Q: What does r²SCAN+rVV10 give for (XeF₂)(N₂O₄) (space group P1̄)?
A: The volume is 15.2 Å³/atom.

Task: estimate the r²SCAN with HSE06 band edges result for the point defect Cl_O in lanthanum monosilicate (space group C2/c) (site 8f at 0.02 0.09 0.89) (remark: further charges may be stable).
Answer: unpaired electrons (charge +1) 0.00 and unpaired electrons (charge 0) 1

Task: estimate the DFT-r2SCAN result for open-framework elemental silicon (Si24) (space group Cmcm).
Answer: density 2.25 g/cm³, energy above competing phases 48 meV/atom and cohesive energy 4.62 eV/atom
Experiment gives Si (Cmcm) a density of 2.163 g/cm³ (Si24). Experiment gives Si (Fd-3m) a cohesive energy of 108 kcal/mol (298 K).

Q: What does r²SCAN shifted to the HSE06 gap give for Sr₄Th₃PuN₈ (space group R3̄m)?
A: The computed onset above band gap is 0.10 eV, the onset of direct absorption at 10 per μm is 2.32 eV, the direct absorption at 589 nm is 8.2 per μm and the efficiency of an ideal solar cell 0.5 μm thick by direct absorption is 29.6 %.

Task: estimate the DFT-HSE06 result for the Mg_Si-O_N complex in beta-trisilicon tetranitride.
Answer: transition level above valence band (+1/0) 0.03 eV, transition level below conduction band (+1/0) 5.75 eV, transition level above valence band (0/-1) 0.55 eV and transition level below conduction band (0/-1) 5.23 eV

Task: estimate the r²SCAN+rVV10 result for Fr₂Cu₂HfSe₄ (space group C222).
Answer: electron density of states mass 0.57 m_e, effective density of conduction states at 300 K 1.1e+19 per cm³, distance to the next conduction band 0.50 eV, hole mass 3.3 m_e, hole density of states mass 5.6 m_e and effective density of valence states at 300 K 3.3e+20 per cm³

Q: What does r²SCAN+rVV10 give for K₂PbNpS₄ (space group P2/m)?
A: The nearest neighbours (Np–S) is 2.67 Å, the nearest neighbours (Pb–S) is 2.94 Å and the nearest neighbours (K–S) is 3.10 Å.

Q: What does DFT-PBEsol give for La₃CuSnSe₇ (space group P6₃) (remark: doubtful)?
A: The mean electronic relative permittivity is 9.787 and the long-wavelength refractive index (mean over directions) is 3.128.